Calculated properties

HfH2P2O6 (space group P2_1/c) by r2SCAN+rVV10 => hole self-trapping energy 0.79 eV, self-trapped hole (STH) level above Ev 2.17 eV
gahnite (Al2ZnO4) by r²SCAN => hole self-trapping energy 0.22 eV, self-trapped hole (STH) level above Ev 0.99 eV
SnRbBr2Cl (space group Pnma) by r2SCAN+rVV10 => hole self-trapping energy 0.88 eV, self-trapped hole (STH) level above Ev 2.08 eV